DFT results

At the PBE level, BaNi2P2 [I4/mmm] shows a conventional cell volume (10 atoms) of 187.0 Å³.
According to rMS-RPBEl, α-B has a unit cell volume (hexagonal axes, 36 atoms) of 263.6 Å³ and a volume per atom of 7.322 Å³.
At the MACE-MPA-0 (machine-learned potential) level, monoclinic Ge2O8SiSn [P2/m] shows a unit cell volume of 119.9 Å³ and a number of formula units Z of 1.
At the r2SCAN level, orthorhombic CHf3N3Zr [Amm2] shows a unit cell volume (Z = 2) of 191.2 Å³ and a volume per atom of 11.95 Å³.
At the r²SCANh level, orthorhombic Bi2O7TaY [Imma] shows a cell volume V of 625.7 Å³ and a number of formula units Z of 4.
At the r2SCAN level, orthorhombic O5SiV2 [Fddd] shows a unit cell volume of 714.2 Å³ and a number of formula units Z of 8.
According to optB86b-vdW, antifluorite Li2Te [Fm-3m] has a cell volume V (Z = 4) of 273.4 Å³.
At the PET-MAD-S 1.6 (machine-learned potential) level, monoclinic HfSi4Ti2W [Pm] shows a unit-cell volume (Z = 1) of 119.7 Å³.